Computed values

According to HSE06, Ag₇AsS₆ (P2₁3) has a calculated E_g^dir of 1.50 eV and a bandgap calculated with spin–orbit coupling (SOC) of 1.44 eV. According to HSE06, BaSr2SnS4 (Imma) has a calculated E_g^dir of 2.72 eV, a bandgap calculated with spin–orbit coupling (SOC) of 2.69 eV and a calculated lowest direct bandgap including spin-orbit interaction of 2.69 eV. At the HSE06 level, Rb3Ba2US6 (C2/m) shows a calculated E_g^dir of 2.78 eV. According to r2SCAN+rVV10, Fr₂PtH₂ (I4/mmm) has a calculated E_g^dir of 1.61 eV, a bandgap calculated with spin–orbit coupling (SOC) of 1.24 eV and a calculated lowest direct bandgap including spin-orbit interaction of 1.32 eV. At the HSE06 level, BaCeAgS3 (Cmcm) shows a calculated E_g^dir of 2.81 eV. According to HSE06, C₄H₁₂F₆N₁₀Si (P-1) has a calculated E_g^dir of 5.46 eV and a bandgap calculated with spin–orbit coupling (SOC) of 5.45 eV. At the HSE06 level, CaB₂C₄ (Amm2) shows a calculated E_g^dir of 0.33 eV. According to r²SCAN, Zn4Mo4O15(O2) (Cm) has a calculated E_g^dir of 3.38 eV. At the HSE06 level, cubic SrF2 (Fm-3m) shows a calculated E_g^dir of 9.12 eV. According to HSE06, AgRh(PO4)2 (P-1) has a calculated E_g^dir of 1.10 eV. At the HSE06 level, Os₄Te₃Se₅ (R3) shows a calculated E_g^dir of 0.67 eV. At the HSE06 level, C₁₃H₁₁N₃O₅ (P2₁) shows a calculated E_g^dir of 3.27 eV and a bandgap calculated with spin–orbit coupling (SOC) of 3.27 eV. At the HSE06 level, Ra₂Ca₂P₂O (I4/mmm) shows a calculated E_g^dir of 1.18 eV, a bandgap calculated with spin–orbit coupling (SOC) of 1.07 eV and a calculated lowest direct bandgap including spin-orbit interaction of 1.07 eV. At the HSE06 level, NaSn₂(PO₄)₃ (R-3) shows a calculated E_g^dir of 5.82 eV, a bandgap calculated with spin–orbit coupling (SOC) of 5.77 eV and a calculated lowest direct bandgap including spin-orbit interaction of 5.82 eV. According to HSEsol, K₂Sn₂S₅ (C2/c) has a calculated E_g^dir of 2.68 eV. At the HSE06 level, Nd2AlTiO5N (P21/m) (remark: 4f levels left out) shows a calculated E_g^dir of 3.17 eV.